{"formula": "Ta7Te12", "sg": "C2/m, monoclinic", "xc": "r²SCAN+rVV10", "total magnetic moment per formula unit [μB]": 0.48}
{"formula": "Sc4Co", "sg": "I41/amd", "xc": "r2SCAN meta-GGA", "total magnetic moment per formula unit [μB]": 0.87}
{"formula": "KTa(BO3)2", "sg": "R-3", "xc": "r2SCAN meta-GGA", "total magnetic moment per formula unit [μB]": 0.00}
{"formula": "CuCoP", "sg": "P4/nmm, tetragonal", "xc": "r2SCAN meta-GGA", "total magnetic moment per formula unit [μB]": 0.45}